At the r2SCAN+U level, Pt<sub>3</sub>FeO<sub>6</sub> (Cmmm) shows a magnetic moment of 0.00 μB/formula unit.
At the r²SCAN level, IrInBa<sub>4</sub>O<sub>8</sub> (Cmmm) shows a total spin moment of 0.00 μB/formula unit.
According to r²SCAN, K2BaW2O8 (R-3m) has a net magnetic moment of 0.00 μB per formula unit.
At the rev-vdW-DF2+U level, BiGd<sub>2</sub>O<sub>2</sub> (I4/mmm) (remark: other calculations of this phase find no net moment) shows a total moment μ<sub>tot</sub> of 14.01 μB per formula unit.
At the r2SCAN+rVV10 level, Al<sub>2</sub>Fe<sub>7</sub> (P-3m1) shows a total magnetic moment of 17.09 μB per formula unit.
According to r²SCAN, Al<sub>2</sub>PdLu (Cmcm) has a total magnetic moment of 0.00 μB/formula unit.
At the r²SCAN level, WCrO<sub>4</sub> (Cmmm) shows a total magnetic moment per formula unit of 0.00 μB.
According to PBE, KMnP (P4/nmm) (remark: not the ground state) has a total magnetic moment per formula unit of 1.74 μB.
At the r²SCAN level, Al<sub>4</sub>GaMn<sub>5</sub> (P4/mmm) (remark: another spin order may be lower) shows a net moment of 16.07 μB/formula unit.
According to r2SCAN+rVV10, Hg2ZnO3 (Cc) has a net magnetic moment of 0.00 μB per formula unit.
According to r²SCAN, ThCrN<sub>3</sub> (P4mm) has a total spin moment of 0.00 μB/formula unit.
At the HSEsol level, Cu<sub>2</sub>GeN<sub>2</sub> (I-42d) shows a total spin moment of 0.00 μB per formula unit.
At the HSE06 level, KNaTiO3 (C2/c) shows a net moment per formula unit of 0.00 μB.
According to HSE06, PaLuO<sub>4</sub> (P4/mmm) has a total spin moment of 0.00 μB/formula unit.
At the LDA level, Mn<sub>2</sub>AsPO<sub>8</sub> (Amm2) (remark: another spin order may be lower) shows a total spin moment of 8.00 μB/formula unit.
According to HSE06, NiPt<sub>6</sub>CoMn (Fmm2) (remark: another spin order may be lower) has a total moment μ<sub>tot</sub> of 8.79 μB per formula unit.